Simulation summary

crystal, symmetry, theory, remark, result
HfGe2TaO8, C222, MACE-MPA-0 (machine-learned potential), -, cell volume V 304.0 Å³; number of atoms in the cell 24
W, Im-3m, DFT (LDA), -, cell volume V (2 atoms) 30.94 Å³; volume per atom 15.47 Å³
V2F9, P1, r²SCAN+U, -, conventional cell volume (Z = 1) 141.7 Å³
trigonal Au₄In₃Sn₂Sb, No. 156, r²SCAN+rVV10, -, unit cell volume (10 atoms) 234.5 Å³
wurtzite LiBr, -, WC, -, unit-cell volume 98.72 Å³; number of formula units Z 2
Cu2NiGeS4, I-4, PET-OMat-S (machine-learned potential), -, cell volume 288.9 Å³; number of formula units Z 2; volume per atom 18.05 Å³
Cu2Ge, P-62m, DFT (r2SCAN), -, volume of the unit cell (9 atoms) 124.7 Å³
monoclinic ordered Sn₀.₅Ge₀.₂₅Si₀.₂₅O₂, No. 10, DFT-PBE, -, unit cell volume 128.0 Å³; number of atoms in the cell 12
cubic HfNiSi, No. 216, DFT (r2SCAN), -, unit cell volume (12 atoms) 189.4 Å³; volume per atom 15.78 Å³
cubic CeB₆, No. 221, DFT-PBEsol, -, volume of the unit cell 68.42 Å³; number of atoms in the cell 7
monoclinic Zr₃SSe₅, No. 8, GFN1-xTB (tight binding), doubtful: it relaxed to a cell whose proportions differ from the given one's by over 8%, conventional cell volume (Z = 2) 431.7 Å³
orthorhombic RhNiPt₂Al₄, No. 44, DFT-PBEsol, -, cell volume (32 atoms) 429.4 Å³
AuGaO2, I-4m2, DFT (r2SCAN), -, cell volume V (Z = 2) 117.3 Å³; volume per atom 14.66 Å³
tetragonal BiNpTe, No. 129, r²SCAN+rVV10, -, volume of the unit cell (Z = 2) 183.7 Å³
tetragonal Ti₂AuAl, No. 123, DFT (r2SCAN), -, volume of the unit cell 66.24 Å³; number of atoms in the cell 4
YFeO3, R3c, r²SCAN+U, -, unit-cell volume (hexagonal axes) 350.7 Å³; number of formula units Z 6
orthorhombic SrPtIn₄, No. 63, DFT (r2SCAN), -, unit cell volume 590.6 Å³; number of atoms in the cell 24; volume per atom 24.61 Å³
orthorhombic TaWIrRh₅, No. 38, DFT (r2SCAN), -, cell volume V 228.6 Å³; number of formula units Z 2
HfV2C2, Immm, WC, -, cell volume V 119.3 Å³; number of formula units Z 2; volume per atom 11.93 Å³
rhombohedral Al₆Si₅, No. 167, MACE-MPA-0 (machine-learned potential), -, volume of the conventional unit cell (hexagonal axes) 1273 Å³; number of formula units Z 6
orthorhombic ordered Hf₁.₅Zr₀.₅MoGe₂, No. 38, DFT (r2SCAN), -, volume of the unit cell (20 atoms) 348.7 Å³
Mg2MnRhNi4C2, I4/mmm, PET-OMat-S (machine-learned potential), not the ground state, volume of the conventional unit cell 230.0 Å³; number of formula units Z 2
rhombohedral CuGaF₄, No. 166, SevenNet-0 (machine-learned potential), -, conventional cell volume (hexagonal axes) 203.6 Å³; number of formula units Z 3; volume per atom 11.31 Å³
monoclinic Au₂SiO₃, No. 15, DFT (r2SCAN), -, unit cell volume (48 atoms) 762.2 Å³